Simulation summary

According to r²SCAN, VPt9Ga2 (P4/mmm) has a convex hull distance ΔE$_{hull}$ of 0.0 meV atom⁻¹, a cohesive energy (E$_{coh}$) of 5.63 eV/atom, a density of states at the Fermi energy of 0.66 per eV per atom, a bare linear specific-heat coefficient γ$_{b}$ of 18.7 mJ/(mol K²), a density ρ of 18.11 g cm⁻³ and a SOC-corrected formation energy of -0.480 eV/atom.
At the PBEsol level, tetragonal Mo$_{2}$RhPt (P4/mmm) shows a lowest optical phonon frequency at Γ (imaginary shown as negative) of 114.0 cm⁻¹, a direction-averaged CLTE at 300 K of 7.034 ppm/°C, an in-plane (⊥ c) coefficient of linear thermal expansion at 300 K of 7.550 ppm/°C, an α$_{c}$ at 300 K of 6.004 ppm/°C, a macroscopic Grüneisen parameter at 300 K of 2.329 and a Cp (300 K) of 97.76 J/(mol K).
At the r²SCAN level, Cu$_{9}$Al$_{4}$ alloyed with Pb at 3 of 16 Al positions (remark: it fails the test of stability) shows a (V$_{compound}$ − V$_{elements}$)/V$_{elements}$ of -4.87 %, a Δ$_{f}$H of -0.125 eV/atom and an energy above competing phases of 0.072 eV/atom.
At the PBEsol+DMFT level, orthorhombic HfZr$_{2}$Ni$_{4}$Ge$_{2}$Si$_{2}$ (Immm) shows an electronic heat capacity coefficient of 8.04 mJ/(mol K²).
According to r²SCAN, Sc2ZrNiAu2Al3 (Amm2) has a convex hull distance ΔE$_{hull}$ of 8 meV atom⁻¹, a cohesive energy (E$_{coh}$) of 4.77 eV/atom, a density of states at the Fermi energy of 0.56 per eV per atom, a bare linear specific-heat coefficient γ$_{b}$ of 11.97 mJ/(mol K²), a density ρ of 7.50 g cm⁻³ and a SOC-corrected formation energy of -0.795 eV/atom.
At the r²SCAN level, rhombohedral Mg$_{2}$PdZn$_{3}$ (R$\bar{3}$m) shows a convex hull distance ΔE$_{hull}$ of 0.0 meV atom⁻¹, a cohesive energy (E$_{coh}$) of 2.40 eV/atom, a density of states at the Fermi energy of 0.27 per eV per atom, a bare linear specific-heat coefficient γ$_{b}$ of 3.78 mJ/(mol K²) and a density ρ of 6.09 g cm⁻³.
At the r²SCAN level, tetragonal Fe$_{3}$Co$_{4}$Al (P4/mmm) shows a constant-volume heat capacity at 50 K of 16.0 J/(mol K), a constant-volume heat capacity at 100 K of 81.6 J/(mol K), a constant-volume heat capacity at 200 K of 153.6 J/(mol K), a constant-volume heat capacity at 298 K of 176.8 J/(mol K), a constant-volume heat capacity at 600 K of 193.6 J/(mol K) and a constant-volume heat capacity at 1000 K of 197.6 J/(mol K).
At the PBEsol+DMFT level, β-MnB (-0.75% uniaxial strain along [010]) shows an electronic heat capacity coefficient of 17.520 mJ/(mol K²). Experimentally, unstrained MnB (Pnma) has a Sommerfeld coefficient of 5.48 mJ/(mol K²).
According to r²SCAN, orthorhombic SrCaZnSi$_{3}$ (Fmmm) has a convex hull distance ΔE$_{hull}$ of 6 meV atom⁻¹, a cohesive energy (E$_{coh}$) of 3.72 eV/atom, a density of states at the Fermi energy of 0.37 per eV per atom, a bare linear specific-heat coefficient γ$_{b}$ of 5.28 mJ/(mol K²) and a density ρ of 3.49 g cm⁻³.
At the r²SCAN level, orthorhombic Ru$_{2}$Rh$_{3}$Pt (Cmcm) shows a convex hull distance ΔE$_{hull}$ of 44 meV atom⁻¹, a cohesive energy (E$_{coh}$) of 5.75 eV/atom, a density of states at the Fermi energy of 1.08 per eV per atom, a bare linear specific-heat coefficient γ$_{b}$ of 15.30 mJ/(mol K²), a density ρ of 14.04 g cm⁻³ and a SOC-corrected formation energy of 0.014 eV/atom.
According to r²SCAN, monoclinic Na$_{3}$Mn$_{2}$TiS$_{6}$ (C2/m) has a convex hull distance ΔE$_{hull}$ of 11 meV atom⁻¹, a cohesive energy (E$_{coh}$) of 3.99 eV/atom, a density of states at the Fermi energy of 0.20 per eV per atom, a bare linear specific-heat coefficient γ$_{b}$ of 5.8 mJ/(mol K²) and a density ρ of 3.10 g cm⁻³.
According to r²SCAN, BaSr (Pm-3m) has a direction-averaged CLTE at 300 K of 21.51 ppm/°C, a macroscopic Grüneisen parameter at 300 K of 0.890, a Cp (300 K) of 52.52 J/(mol K) and an entropy at 298.15 K of 119.80 J/(mol K).